Simulation summary

At the r²SCAN level, B$_{3}$NP$_{2}$ (space group #44) shows a longest distance from B to its first shell of neighbours of 1.743 Å.